Calculated properties

- ScGa3O3 (C2/m): DFT-r2SCAN unit cell volume (28 atoms) 399.8 Å³
- 3R-WS2 (R3m): DFT (LDA) conventional cell volume (hexagonal axes) 154.0 Å³, number of formula units Z 3
- GeSi7 (P-4m2): DFT-r2SCAN cell volume V 163.2 Å³, number of formula units Z 1
- spinel Zr3N4: rSCAN unit cell volume 761.1 Å³, number of formula units Z 8
- InF3 (C2/m): DFT-r2SCAN cell volume V (16 atoms) 245.9 Å³
- KAgBr2 (P-3m1): PET-MAD-S 1.6 (machine-learned potential) unit cell volume 117.4 Å³, number of formula units Z 1
- ordered La2Y2Sn0.5Ge1.5O (Amm2): DFT-PBEsol unit cell volume (28 atoms) 676.6 Å³
- Ta3C2N (P63/mmc): DFT-r2SCAN volume of the conventional unit cell 131.9 Å³, number of formula units Z 2, volume per atom 10.99 Å³
- Sr2PdGa (R3m): r2SCAN+rVV10 unit cell volume (hexagonal axes, Z = 3) 399.8 Å³
- pyrochlore Y2Hf2O7 (Fd-3m): AM05 cell volume V 1124 Å³, number of atoms in the cell 88
- In3BP4 (Amm2): DFT-r2SCAN cell volume 350.2 Å³, number of atoms in the cell 16, volume per atom 21.89 Å³
- chalcopyrite In0.5Ga0.5P: DFT-PBEsol unit cell volume (16 atoms) 360.6 Å³, volume per atom 22.54 Å³